DFT results

Al2PN (space group P-4m2) by PET-OMAD-S (machine-learned potential) => mean atomic volume 15 A^3/atom